Calculated properties

compound	symmetry	system	theory	result
ZnGaAlTeSe3	P1	at 300 K	r2SCAN+rVV10	lattice contribution to the thermal conductivity parallel to a 7.1 W m-1 K-1; κ_ph ∥ b 7.1 W m-1 K-1; phonon thermal conductivity parallel to c 9.0 W m-1 K-1
Mg4ZnSe5	R3m	at 300 K	r2SCAN+rVV10	lattice heat conductivity 14 W m-1 K-1; isotopically pure lattice thermal conductivity 15 W m-1 K-1; lattice thermal conductivity at a crystallite size of 100 nm 7.5 W m-1 K-1; phonon thermal diffusivity 9.0 mm²/s; C_V/V 1.51 MJ/(m³ K); heat-capacity-weighted phonon–phonon linewidth in per cent of frequency 0.72
Cu2NiSnO4	P2/m	at 600 K	r2SCAN+U	lattice heat conductivity 9.2 W m-1 K-1; isotopically pure lattice thermal conductivity 9.3 W m-1 K-1; lattice thermal conductivity at a crystallite size of 100 nm 5.2 W m-1 K-1; phonon thermal diffusivity 2.9 mm²/s; C_V/V 3.18 MJ/(m³ K); heat-capacity-weighted phonon–phonon linewidth in per cent of frequency 3.0
Cr3 Ga1 Se8 Ti1	R3m	at 300 K	DFT (r2SCAN)	lattice heat conductivity 8.2 W m-1 K-1; isotopically pure lattice thermal conductivity 8.4 W m-1 K-1; lattice thermal conductivity at a crystallite size of 100 nm 3.7 W m-1 K-1; phonon thermal diffusivity 4.7 mm²/s; C_V/V 1.77 MJ/(m³ K); heat-capacity-weighted phonon–phonon linewidth in per cent of frequency 0.66
Ba2 Hf1 O4	I4/mmm	at 300 K	DFT (r2SCAN)	lattice contribution to the thermal conductivity parallel to a 5.0 W m-1 K-1; κ_ph ∥ b 5.0 W m-1 K-1; phonon thermal conductivity parallel to c 3.5 W m-1 K-1
As2 Cu1 O8 Sr2	C2/m	at 300 K	DFT (r2SCAN)	lattice heat conductivity 1.8 W m-1 K-1; isotopically pure lattice thermal conductivity 1.8 W m-1 K-1; lattice thermal conductivity at a crystallite size of 100 nm 1.6 W m-1 K-1; phonon thermal diffusivity 0.88 mm²/s; C_V/V 2.05 MJ/(m³ K); heat-capacity-weighted phonon–phonon linewidth in per cent of frequency 4.7
Ba1 Li1 Sb1	P6₃/mmc	at 600 K	r2SCAN+rVV10	lattice heat conductivity 1.6 W m-1 K-1; isotopically pure lattice thermal conductivity 1.6 W m-1 K-1; lattice thermal conductivity at a crystallite size of 100 nm 1.3 W m-1 K-1; phonon thermal diffusivity 1.2 mm²/s; C_V/V 1.29 MJ/(m³ K); heat-capacity-weighted phonon–phonon linewidth in per cent of frequency 2.5
Al2 O14 P4 Sr1	P1̄	at 300 K	DFT (r2SCAN)	lattice heat conductivity 4.2 W m-1 K-1; isotopically pure lattice thermal conductivity 4.2 W m-1 K-1; lattice thermal conductivity at a crystallite size of 100 nm 3.6 W m-1 K-1; phonon thermal diffusivity 1.9 mm²/s; C_V/V 2.24 MJ/(m³ K); heat-capacity-weighted phonon–phonon linewidth in per cent of frequency 1.5
Se2 Zr1	R3̄m	at 300 K	r2SCAN+rVV10	lattice contribution to the thermal conductivity parallel to a 11 W m-1 K-1; κ_ph ∥ b 11 W m-1 K-1; phonon thermal conductivity parallel to c 2.3 W m-1 K-1
BaSrMgS3	Pnma	at 300 K	r2SCAN+rVV10	lattice contribution to the thermal conductivity parallel to a 2.1 W m-1 K-1; κ_ph ∥ b 3.1 W m-1 K-1; phonon thermal conductivity parallel to c 1.7 W m-1 K-1
O6 Pd1 Rb2 Tl2	C2/m	at 300 K	DFT (r2SCAN)	lattice contribution to the thermal conductivity parallel to a 3.5 W m-1 K-1; κ_ph ∥ b 3.1 W m-1 K-1; phonon thermal conductivity parallel to c 2.0 W m-1 K-1
B6 Ho1 O18 Sc1 Sr6	R3̄	at 600 K	DFT (r2SCAN)	lattice contribution to the thermal conductivity parallel to a 1.0 W m-1 K-1; κ_ph ∥ b 1.0 W m-1 K-1; phonon thermal conductivity parallel to c 1.2 W m-1 K-1